We ran HSE06 on BiPSe₃ in P2₁/m, #11 and found that its theoretical smallest valence-to-conduction band gap at the same k-point is 1.078 eV and its reciprocal of the direction-averaged inverse hole effective mass is 0.269 m₀.
When Ba₂PbO₃ in P1̄, #2 (at 300 K) is calculated with r²SCAN, the upper cut-off frequency enclosing 50% of the integrated spectral thermal conductivity κ(ω) is 31 cm^-1 and the upper cut-off frequency enclosing 90% of the integrated spectral thermal conductivity κ(ω) is 120 cm^-1.
We ran PBEsol on Y2RhSi in Amm2 and found that its DOS within ~0.2 eV of E_F is 0.719 states/eV per atom, its mean magnitude of the group velocity on the Fermi surface is 2.969 10⁵ m/s, its modulus of rigidity (Hill average) is 30.20 GPa, its Hill-averaged Young's modulus is 81.75 GPa, its ν (Hill average) is 0.353 and its isotropic aggregate V_P is 4.692 km/s.
When Ba₃AgRu₂O₉ in P3̄m1, #164 is calculated with r²SCAN, the V_zz at the Ag nucleus is -2.97 ×10²¹ V/m², the η of the EFG at Ag is 0.00, the V_zz at the Ru nucleus is 1.02 ×10²¹ V/m², the η of the EFG at Ru is 0.00, the magnitude of C_Q(Ru) is 11.3 MHz and the highest zero-field quadrupole resonance frequency of the Ru nuclei is 3.39 MHz.
We ran r2SCAN+rVV10 with HSE06 band edges on Mn_{Si} in silicon diselenide in P2₁/c, #14 (site 4e at 0.34 0.15 0.72) and found that its number of unpaired electrons in the +1 charge state is 2, its number of unpaired electrons in the 0 charge state is 3, its number of unpaired electrons in the -1 charge state is 4 and its number of unpaired electrons in the -2 charge state is 5.
We ran r2SCAN+U on KFe(SO₄)F in C2/c, #15 and found that its E_f is -2.04 eV/atom.
We ran r2SCAN+rVV10 on InSCl in P21/c and found that its compression modulus is 27 GPa.
We ran PET-OMat-S (machine-learned potential) on Cd₂MnS₃ in P6₃mc, #186 (+3% biaxial strain in the (11-20) plane, other dimensions held) (remark: not the ground state) and found that its wavenumber of the lowest-lying optical phonon at the Brillouin zone centre (negative if imaginary) is 26.77 cm^-1.
We ran HSE06 with spin-orbit coupling where it matters, at 300 K on smithite (AgAsS₂) in C2/c, #15 and found that its HSE06 density-of-states hole mass m_dh is 2.09 m₀.
We ran mBJ on YScGa₂N₄ in I4̄m2, #119 and found that its theoretical smallest valence-to-conduction band gap at the same k-point is 2.446 eV.
When Ba₂IrPdAl₄ in Amm2, #38 is calculated with r²SCAN, the atomic volume is 24.4 Å3/atom.
When NaGaTe2 in I-42d is calculated with HSE06+D3, the theoretical VBM–CBM gap is 2.40 eV.
We ran r2SCAN+U on copper(II) hexafluorotitanate in P1̄, #2 and found that its V_zz at the Cu nucleus is 30.9 ×10²¹ V/m², its η of the EFG at Cu is 0.02, its magnitude of C_Q(Cu) is 164 MHz, its highest zero-field quadrupole resonance frequency of the Cu nuclei is 82.1 MHz, its V_zz at the Ti nucleus is 3.58 ×10²¹ V/m² and its η of the EFG at Ti is 0.10.
We ran r²SCAN on Mo4Co3 in P6/mmm and found that its real permittivity ε′ at 633 nm is -9.2 and its ε″(633 nm) is 33.
We ran r²SCAN on RbIr(PO₄)₂ in R3̄, #148 and found that its V_zz at the Rb nucleus is 5.27 ×10²¹ V/m², its η of the EFG at Rb is 0.01, its magnitude of C_Q(Rb) is 17.0 MHz, its highest zero-field quadrupole resonance frequency of the Rb nuclei is 8.51 MHz, its V_zz at the P nucleus is -5.44 ×10²¹ V/m² and its η of the EFG at P is 0.00.
We ran r²SCAN on Pb2Ga2S5 in Pbca and found that its average Pb Bader charge is 1.13 e, its average Ga Bader charge is 1.32 e and its average S Bader charge is -0.98 e.
When O_{Cl} in LiNb₆Cl₁₉ in Pmma, #51 (site 4j at 0.05 0.5 0.34, in the growth that favours it most) is calculated with r2SCAN+rVV10 with HSE06 band edges, the energy of defect formation with the Fermi level at the gap centre is 1.23 eV.
When Cs2CaCrBr6 in C2/m is calculated with r2SCAN+U+rVV10, the spacing between the uppermost valence band and the next one of like spin is 1.01 eV.
When Mg_{Al} in strontium aluminate in P6₃, #173 (site 6c at 0.02 0.34 0.7, in the growth that favours it most) is calculated with r2SCAN with HSE06 band edges, the energy of defect formation with the Fermi level at the gap centre is 0.90 eV.
When ordered MoTe₀.₅Se₁.₅ in P6̄m2, #187 is calculated with r2SCAN+rVV10, the F_vib(50 K) is 35 meV per atom, the F_vib(100 K) is 32 meV per atom, the F_vib(200 K) is 16 meV per atom, the F_vib(298 K) is -11 meV per atom, the F_vib(600 K) is -135 meV per atom and the F_vib(1000 K) is -359 meV per atom.
We ran HSE06 on the Si_{Hf}–Si_{Hf} pair in ordered Hf₀.₅Zr₀.₅O₂ in Pc, #7 (an ordered alloy) (remark: the host may rearrange around Si_Hf–Si_Hf(+2)) and found that its total magnetic moment in charge state +2 is 2 μB.
When Y₂Zn₃Al in Fmmm, #69 is calculated with r²SCAN, the E_f is -0.48 eV/atom.
We ran r2SCAN+rVV10 with HSE06 band edges on α-Al(100) deposited on monoclinic AlGa₃N₄(010) [wurtzite (11-20)], coincidence cell 2 (remark: this method failed a lab check: a barrier's change between two metals on one substrate) and found that its n-type barrier height is 1.17 eV and its p-type barrier height is 2.56 eV.
We ran r²SCAN on Bi2RuO6 in P42/mnm (at 300 K) (remark: metallic, and in good metals electrons carry most of the heat; the lattice part leaves out scattering by electrons, so may be too high) and found that its lattice thermal conductivity κ_L of an individual 100 nm crystallite along the a axis is 2.7 W m⁻¹ K⁻¹, its lattice contribution to the thermal conductivity along b within one grain of size 100 nm is 2.7 W m⁻¹ K⁻¹ and its phonon thermal conductivity in the c direction inside one 100 nm grain is 2.8 W m⁻¹ K⁻¹.
We ran r²SCAN on Cu₂NiAl in P4/mmm, #123 and found that its E_f is -0.29 eV/atom.
We ran r²SCAN on dichromium carbide(010) in Pbcn, #60 (terminated by C over 2 Cr) and found that its work function Φ is 4.22 eV.
When Te_{Cd} in ordered Mg₀.₂₅Cd₀.₇₅Te in I4̄2m, #121 (site 4d at 0 0.5 0.25, in the growth that favours it most) is calculated with r2SCAN+rVV10 with HSE06 band edges, the E_form at the VBM (q = +2) is 0.85 eV, the E_form at the VBM (q = +1) is 1.06 eV, the E_form at the VBM (q = 0) is 1.64 eV, the E_form at the VBM (q = -1) is 3.10 eV and the E_form at the VBM (q = -2) is 4.64 eV.
We ran r2SCAN+U on Tb₂NiMnO₆ in P2₁/c, #14 (at 600 K) and found that its Λ_median of heat-carrying phonons is 28 nm, its median speed of heat-carrying phonons is 3.0 km/s and its median lifetime of heat-carrying phonons is 8.0 ps.
We ran HSE06 on Y₂NpO₆ in Immm, #71 and found that its theoretical smallest direct gap is 2.57 eV and its theoretical band gap with SOC is 2.13 eV.
We ran r²SCAN on a neutral N interstitial in HfNb2WN4 in P-6m2 (32-atom cell, from the pure elements) and found that its formation enthalpy is 2.75 eV.
When Fe₂Pt₂O₇ in Fd3̄m, #227 (at 600 K) is calculated with r2SCAN+U, the lattice thermal conductivity is 3.3 W m⁻¹ K⁻¹, the lattice thermal conductivity without isotope scattering is 3.3 W m⁻¹ K⁻¹, the lattice thermal conductivity at a grain size of 100 nm is 2.5 W m⁻¹ K⁻¹, the phononic thermal diffusivity is 0.90 mm²/s, the ρc_v is 3.64 MJ/(m³ K) and the anharmonic linewidth/frequency (heat-capacity-weighted, %) is 7.9.
When Ru₂O₅(100) in C2/c, #15 (terminated by O over Ru) is calculated with r²SCAN, the work function Φ is 5.71 eV.